Simulation summary

mercury cadmium telluride (HgCd3Te4) (P-4m2) by r2SCAN and r2SCAN+rVV10 (remark: signs depend on the cell's orientation) -> lattice contribution to the linear electro-optic coefficient r51 1.93 pm/V, lattice contribution to the linear electro-optic coefficient r13 1.04 pm/V
dysprosium cobalt germanide (DyCo6Ge6) (P6/mmm) by DFT-r2SCAN -> smallest germanium–germanium separation d_min 2.41 Å, dNN(Co–Ge) 2.43 Å, dNN(Dy–Ge) 2.69 Å
CaLa6Zn2 intermetallic (C2/m) by DFT-r2SCAN -> magnetisation μ0M 0.018 T, DOS spin polarization at EF 4 %
Rh2O3(II)-type alumina by DFT-HSE06 -> calculated minimum direct band gap 7.50 eV, calculated band gap in the presence of spin-orbit coupling 7.49 eV [measured: Al2O3 (sapphire, R-3c): band gap = 9.25 eV; Al2O3 (α, R-3c): band gap = 8.8 eV (300 K)]
Sn5SSe3Te (R3m), +1.5% uniaxial strain along [0001] by SevenNet-l3i5 (machine-learned potential) -> minimum optical phonon frequency ω_min at the Γ point (imaginary modes negative) 30.56 cm⁻¹
AgCFO3Sr (P-6m2), in the unit cell of KSrCO3F by DFT-HSE06 -> calculated minimum vertical band gap 3.232 eV
BaSr4Fe5O15 (P4/mmm), at 300 K by r2SCAN+U -> phonon frequency below which 50% of the heat is carried for a grain size of 100 nm 113 cm⁻¹, phonon frequency below which 90% of the heat is carried for a grain size of 100 nm 363 cm⁻¹
Ti2SiSb3 (P-4m2) by DFT-r2SCAN -> spectral position of the reflectivity minimum 410 nm, dip reflectivity R_dip 53 %